{"compound": "Sr₂BiAlS₅", "space_group": "Cmc2₁", "method": "r2SCAN shifted to the HSE06 gap with spin–orbit coupling", "static index of refraction (electronic only)": 2.52, "optical dielectric constant": 6.37, "index of refraction n for 589 nm light": 2.79, "optical birefringence (λ → ∞)": 0.077, "double refraction for 589 nm light": 0.127, "energy at which direct absorption first reaches 1 per micrometre [eV]": 2.44}
{"compound": "VMn₂GaO₆", "space_group": "R3", "system": "+0.8% biaxial strain in the (0001) plane", "method": "r²SCAN", "magnetic moment [μB per atom]": 1.00}
{"compound": "ZnIr₂Se₄", "space_group": "Fd3̄m", "system": "at 300 K", "method": "r²SCAN", "phonon frequency below which 50% of the heat is carried for a grain size of 100 nm [cm⁻¹]": 60, "phonon frequency below which 90% of the heat is carried for a grain size of 100 nm [cm⁻¹]": 151}
{"compound": "KInBr4", "space_group": "Pnna", "system": "Ni on In's site", "method": "HSE06", "remark": "further charges may be stable", "acceptor ionization energy (0/1-) [eV]": 1.71, "charge-state transition level (0/1-) under the CBM [eV]": 2.39}